ScPd3Sn (Cmcm, No. 63)
functional: r²SCAN
free-carrier plasma frequency: 4.69 eV
v_F,rms: 5.82 ×10⁵ m/s
ρλ: 13.7 ×10⁻¹⁶ Ω m²
minimum unscreened plasma frequency: 3.19 eV
largest intraband plasma frequency: 5.37 eV
resistivity scaling figure of merit ρλ for the best axis: 10.7 ×10⁻¹⁶ Ω m²

Y8C4O3 (C2/m, No. 12)
functional: r²SCAN
free-carrier plasma frequency: 1.37 eV
v_F,rms: 2.23 ×10⁵ m/s
ρλ: 77.0 ×10⁻¹⁶ Ω m²
minimum unscreened plasma frequency: 1.29 eV
largest intraband plasma frequency: 1.53 eV
resistivity scaling figure of merit ρλ for the best axis: 56.0 ×10⁻¹⁶ Ω m²

Ba6Mg5Ag (Cmmm, No. 65)
functional: r²SCAN
free-carrier plasma frequency: 3.30 eV
v_F,rms: 4.58 ×10⁵ m/s
ρλ: 21.8 ×10⁻¹⁶ Ω m²
minimum unscreened plasma frequency: 3.09 eV
largest intraband plasma frequency: 3.49 eV
resistivity scaling figure of merit ρλ for the best axis: 19.4 ×10⁻¹⁶ Ω m²

Mg2FePd9 (P4/mmm)
functional: r²SCAN
free-carrier plasma frequency: 4.77 eV
v_F,rms: 3.92 ×10⁵ m/s
ρλ: 10.7 ×10⁻¹⁶ Ω m²
minimum unscreened plasma frequency: 4.26 eV
largest intraband plasma frequency: 5.01 eV
resistivity scaling figure of merit ρλ for the best axis: 9.60 ×10⁻¹⁶ Ω m²

TcRu (P-6m2)
functional: r²SCAN
free-carrier plasma frequency: 8.09 eV
v_F,rms: 6.48 ×10⁵ m/s
ρλ: 5.05 ×10⁻¹⁶ Ω m²
minimum unscreened plasma frequency: 7.89 eV
largest intraband plasma frequency: 8.47 eV
resistivity scaling figure of merit ρλ for the best axis: 4.48 ×10⁻¹⁶ Ω m²

Yb8Si11 (Imm2, No. 44)
functional: r²SCAN
free-carrier plasma frequency: 1.77 eV
v_F,rms: 1.82 ×10⁵ m/s
ρλ: 32.1 ×10⁻¹⁶ Ω m²
minimum unscreened plasma frequency: 1.05 eV
largest intraband plasma frequency: 2.14 eV
resistivity scaling figure of merit ρλ for the best axis: 23.4 ×10⁻¹⁶ Ω m²

ZrIrPdGa (I-4m2, No. 119)
functional: r²SCAN
free-carrier plasma frequency: 1.79 eV
v_F,rms: 3.32 ×10⁵ m/s
ρλ: 56.8 ×10⁻¹⁶ Ω m²
minimum unscreened plasma frequency: 1.62 eV
largest intraband plasma frequency: 2.09 eV
resistivity scaling figure of merit ρλ for the best axis: 38.6 ×10⁻¹⁶ Ω m²

RuPtGa2 (P4/mmm)
functional: r²SCAN
free-carrier plasma frequency: 5.57 eV
v_F,rms: 8.43 ×10⁵ m/s
ρλ: 13.9 ×10⁻¹⁶ Ω m²
minimum unscreened plasma frequency: 4.97 eV
largest intraband plasma frequency: 5.84 eV
resistivity scaling figure of merit ρλ for the best axis: 12.0 ×10⁻¹⁶ Ω m²

TiNi9As2 (P4/mmm, No. 123)
functional: r²SCAN
free-carrier plasma frequency: 2.62 eV
v_F,rms: 2.29 ×10⁵ m/s
ρλ: 18.1 ×10⁻¹⁶ Ω m²
minimum unscreened plasma frequency: 1.76 eV
largest intraband plasma frequency: 2.96 eV
resistivity scaling figure of merit ρλ for the best axis: 14.5 ×10⁻¹⁶ Ω m²

LaZn2AlGe (P4/nmm, No. 129)
functional: r²SCAN
free-carrier plasma frequency: 3.20 eV
v_F,rms: 6.01 ×10⁵ m/s
ρλ: 31.6 ×10⁻¹⁶ Ω m²
minimum unscreened plasma frequency: 2.68 eV
largest intraband plasma frequency: 3.43 eV
resistivity scaling figure of merit ρλ for the best axis: 29.6 ×10⁻¹⁶ Ω m²

Y2GaSi2 (C2/m, No. 12)
functional: r²SCAN
free-carrier plasma frequency: 2.85 eV
v_F,rms: 4.13 ×10⁵ m/s
ρλ: 27.3 ×10⁻¹⁶ Ω m²
minimum unscreened plasma frequency: 2.51 eV
largest intraband plasma frequency: 3.36 eV
resistivity scaling figure of merit ρλ for the best axis: 19.5 ×10⁻¹⁶ Ω m²

CaCu2ZnAl (Imm2)
functional: r²SCAN
free-carrier plasma frequency: 6.57 eV
v_F,rms: 7.26 ×10⁵ m/s
ρλ: 9.49 ×10⁻¹⁶ Ω m²
minimum unscreened plasma frequency: 5.85 eV
largest intraband plasma frequency: 7.21 eV
resistivity scaling figure of merit ρλ for the best axis: 8.22 ×10⁻¹⁶ Ω m²

Sc4FeRu (P4/mmm, No. 123)
functional: r²SCAN
free-carrier plasma frequency: 1.94 eV
v_F,rms: 2.19 ×10⁵ m/s
ρλ: 33.5 ×10⁻¹⁶ Ω m²
minimum unscreened plasma frequency: 1.33 eV
largest intraband plasma frequency: 2.18 eV
resistivity scaling figure of merit ρλ for the best axis: 27.5 ×10⁻¹⁶ Ω m²

HfTiNi (Cmcm)
functional: r²SCAN
free-carrier plasma frequency: 4.05 eV
v_F,rms: 3.78 ×10⁵ m/s
ρλ: 12.0 ×10⁻¹⁶ Ω m²
minimum unscreened plasma frequency: 3.90 eV
largest intraband plasma frequency: 4.22 eV
resistivity scaling figure of merit ρλ for the best axis: 11.1 ×10⁻¹⁶ Ω m²

DyNiP (P6_3/mmc, No. 194)
functional: r²SCAN
free-carrier plasma frequency: 3.57 eV
v_F,rms: 4.15 ×10⁵ m/s
ρλ: 17.0 ×10⁻¹⁶ Ω m²
minimum unscreened plasma frequency: 3.05 eV
largest intraband plasma frequency: 3.80 eV
resistivity scaling figure of merit ρλ for the best axis: 16.1 ×10⁻¹⁶ Ω m²

ScTe2 (C2/m, No. 12)
functional: r2SCAN+rVV10
free-carrier plasma frequency: 1.30 eV
v_F,rms: 3.55 ×10⁵ m/s
ρλ: 110 ×10⁻¹⁶ Ω m²
minimum unscreened plasma frequency: 0.75 eV
largest intraband plasma frequency: 1.55 eV
resistivity scaling figure of merit ρλ for the best axis: 82.8 ×10⁻¹⁶ Ω m²